First-principles data

crystal & symmetry & method & result \\
\hline
monoclinic CrAu$_{5}$ & Cm, monoclinic & r2SCAN & enthalpy of formation -0.03 eV atom⁻¹ \\
monoclinic Li$_{5}$AlSi$_{2}$O$_{8}$ & C2, monoclinic & r2SCAN & E_above_hull 17 meV/atom; cohesive energy of the solid 5.50 eV atom⁻¹; crystal density 2.52 g/cc \\